Simulation summary

Crystal; Symmetry; Case; Functional; Result
Cu3Al; R-3m; -; DFT-r2SCAN; "abs(C_Q) for Al 0.927 MHz; highest NQR transition frequency for Al 0.278 MHz"
TaMo2B2; P4/mbm; -; Eliashberg theory (on r2SCAN's linear response, with PBEsol's spin-orbit correction); "Sommerfeld coefficient γ (r2SCAN, SOC-corrected where applicable) 9.53 mJ/(mol K²); anisotropic Migdal–Eliashberg critical temperature T_c (r²SCAN, SOC-corrected where applicable) 9.9 K; total EPC strength 0.78; T_c (isotropic Migdal–Eliashberg) 9.2 K; relative width of the superconducting gap distribution on the Fermi surface in r2SCAN, with any spin-orbit coupling correction 46 %; London penetration depth λ_L in the clean limit 57 nm"
Bi2S2Te; R-3m; sheet, 1L nanosheet; r2SCAN+D3(BJ); energy of cleavage 0.31 J m⁻²
Sr2RhAgC; P4/mmm; -; DFT-r2SCAN; "average QTAIM charge of Sr 1.39 e; average QTAIM charge of Rh -0.58 e; average QTAIM charge of Ag -0.96 e; average QTAIM charge of C -1.23 e"